DFT results

PET-MAD-S 1.6 (machine-learned potential) predicts that CuPtRhNb (space group I$\bar{4}$m2, No. 119) has a unit cell volume of 116.2 Å³ and a number of formula units Z of 2.
HSE12s gives In2AlGaN3As (space group Pm) a unit cell volume (8 atoms) of 122.9 Å³ and a volume per atom of 15.36 Å³.
r2SCAN meta-GGA predicts that ordered Ge$_{0.1}$Si$_{0.9}$ (space group I$\bar{4}$, No. 82) has a conventional cell volume (20 atoms) of 406.9 Å³ and a volume per atom of 20.34 Å³.
PBE+U predicts that IrGdC$_{4}$ (space group Pbam, No. 55) has a volume of the conventional unit cell of 328.8 Å³ and a number of atoms in the cell of 24.
r²SCAN+rVV10 gives BaPb6Bi (space group Fm-3m) a unit-cell volume (32 atoms) of 1026 Å³ and a volume per atom of 32.06 Å³.
r2SCAN meta-GGA predicts that ScCr2Si2 (space group I4/mmm) has a unit cell volume (10 atoms) of 156.5 Å³.
r²SCAN+U predicts that CdMg$_{14}$CuO$_{16}$ (space group Pmmm, No. 47) has a volume of the conventional unit cell (32 atoms) of 307.2 Å³.
r²SCAN+U predicts that FeAg$_{2}$F$_{6}$ (space group P2$_{1}$, No. 4) has a unit-cell volume of 266.9 Å³, a number of formula units Z of 2 and a volume per atom of 14.83 Å³.
r2SCAN meta-GGA predicts that La$_{4}$P$_{3}$Br (space group Cmmm, No. 65) has a volume of the conventional unit cell of 449.0 Å³ and a number of atoms in the cell of 16.
r2SCAN meta-GGA predicts that Hf2TiN2 (space group R-3m) has a unit cell volume (hexagonal axes) of 194.6 Å³ and a number of atoms in the cell of 15.
PBE+D3(BJ) predicts that BeBrCl (space group Ima2, No. 46) has a cell volume V of 293.9 Å³ and a number of formula units Z of 4.
r²SCAN+rVV10 gives tetradymite-type Sb2Te2Se (space group R-3m) a unit cell volume (hexagonal axes) of 465.8 Å³, a number of atoms in the cell of 15 and a volume per atom of 31.05 Å³.